DFT results

AM05 predicts that the (100) surface of Cu3Al5 in C2/m (13.9 Å film) (remark: doubtful: it includes the strain energy of another functional's geometry) has a surface formation energy of 1.4 J m-2.

HSE06 predicts that the (110) face of Sr$_2$Ir in Fm$\bar{3}$m (10.1 Å slab) (remark: doubtful: it includes the strain energy of another functional's geometry) has a surface formation energy of 0.6 J m-2.

r2SCAN predicts that the (10$\bar{1}$4) face of calcium dicarbide in R$\bar{3}$m has a surface formation energy of 0.2 J m-2.

r2SCAN predicts that the (11-20) surface of ZnAlSbTe in P3m1 has a surface formation energy of 0.5 J m-2.

r2SCAN gives the (110) face of Mo$_3$Pd$_2$N in P4$_1$32 (outermost layer 2 Mo, subsurface 2 Pd) a surface formation energy of 2.6 J m-2.

r2SCAN gives the (210) surface of Zr3In2N in P4132 a surface formation energy of 1.5 J m-2.

r2SCAN gives the (001) face of Zn$_5$Ga$_{16}$Sn$_3$As$_{24}$ in P2 a surface formation energy of 0.7 J m-2.

r2SCAN gives the (0001) face of Ba$_5$Zn$_5$In in P$\bar{6}$m2 a surface formation energy of 0.5 J m-2.